Simulation summary

According to r2SCAN, Pd2NiCo in P4/mmm has a site moments (Co) of 2.26 μB, a site moments (Ni) of 0.92 μB and a site moments (Pd) of 0.31 μB.
At the MACE-MPA-0 (machine-learned potential) level, Al3PtNi2 in Cmmm shows a lowest optical phonon at the zone centre (negative if imaginary) of 95.24 cm⁻¹.
At the PBEsol level, SnTaV2 in Cmcm shows a lowest optical phonon at the zone centre (negative if imaginary) of 89.09 cm⁻¹.
At the DD-RSH-CAM level, Zn substituting for Al in Sr2AlNbO6 in Fm-3m (1 in 4) (remark: doubtful) shows a net spin moment of the cell of 1 μB.